DFT results

We ran PBE on TiGeSi (F222, no. 22) and found that its unit cell volume (24 atoms) is 363.6 Å³ and its volume per atom is 15.15 Å³. When GaAlO3 (Pmn21) is calculated with BLYP, the unit cell volume is 147.7 Å³ and the number of atoms in the cell is 10. We ran r2SCAN on LaY(BO$_3$)$_2$ (R-3, no. 148) and found that its unit cell volume (hexagonal axes, 30 atoms) is 386.4 Å³ and its volume per atom is 12.88 Å³. We ran r²SCAN+U on ZnCr2GeO6 (R3) and found that its cell volume (hexagonal axes) is 294.3 Å³ and its number of atoms in the cell is 30. We ran PBE0 on La$_6$MgZr$_6$F$_{44}$ (F-43m, no. 216) and found that its unit cell volume is 4528 Å³ and its number of atoms in the cell is 228. When WRu$_3$O$_8$ (Pmmm, no. 47) is calculated with LDA, the conventional cell volume is 124.5 Å³ and the number of formula units Z is 1. We ran r²SCAN+U on BaV$_4$O$_9$ (P4/n, no. 85) and found that its unit-cell volume is 412.4 Å³ and its number of atoms in the cell is 28. When SbCH3Cl2 (P21/m) is calculated with r²SCAN+rVV10, the unit-cell volume is 243.9 Å³, the number of formula units Z is 2 and the volume per atom is 17.42 Å³. When CoFe$_5$ (Amm2, no. 38) is calculated with PET-OMat-S (machine-learned potential), the unit cell volume is 125.3 Å³ and the number of atoms in the cell is 12. We ran r2SCAN on Nb5VGa2 (P-4m2) and found that its conventional cell volume (8 atoms) is 134.3 Å³. We ran MACE-MPA-0 (machine-learned potential) on SrNb3S6 (R3m) and found that its volume of the conventional unit cell (hexagonal axes) is 600.5 Å³ and its number of atoms in the cell is 30. When Cs$_5$KS$_6$ (Amm2, no. 38) is calculated with r2SCAN, the cell volume V (Z = 2) is 925.6 Å³. We ran PBE on TiCoAl$_2$ (R3m, no. 160) and found that its unit-cell volume (hexagonal axes, Z = 3) is 179.1 Å³. We ran PBEsol on HfWN2 (P-6m2) and found that its unit cell volume (4 atoms) is 43.14 Å³. We ran PBEsol on Lu2TiAlO6 (Fm-3m, No. 225) and found that its unit cell volume (Z = 4) is 420.1 Å³. We ran r²SCAN+D4 on MgK$_2$ZnF$_6$ (Fm-3m, no. 225) and found that its unit-cell volume is 514.0 Å³ and its number of formula units Z is 4. We ran SevenNet-l3i5 (machine-learned potential) on PbSeS (P4/mbm) and found that its volume of the conventional unit cell (Z = 4) is 313.2 Å³. We ran r2SCAN on Zr3InC2 (P63/mmc) and found that its unit-cell volume is 199.7 Å³, its number of atoms in the cell is 12 and its volume per atom is 16.64 Å³. We ran r²SCAN+rVV10 on Cs$_2$AgCl (Cmcm, no. 63) and found that its unit-cell volume is 682.1 Å³, its number of formula units Z is 4 and its volume per atom is 42.63 Å³. We ran r2SCAN on MoTiN$_2$ (P4/mmm, no. 123) and found that its cell volume V (4 atoms) is 39.29 Å³. We ran vdW-DF-C09 on In$_2$O$_3$ (P-3m1, no. 164) and found that its volume of the unit cell (5 atoms) is 62.66 Å³. When InAl$_6$P$_6$As (R3m, no. 160) is calculated with HSE06, the cell volume (hexagonal axes, 42 atoms) is 905.0 Å³. We ran AM05 on BaMgSF$_2$ (P4mm, no. 99) and found that its cell volume V is 93.24 Å³ and its number of formula units Z is 1. We ran PET-OMAD-S (machine-learned potential) on GeSiC$_2$ (P-4m2, no. 115) and found that its unit-cell volume is 44.37 Å³ and its number of atoms in the cell is 4.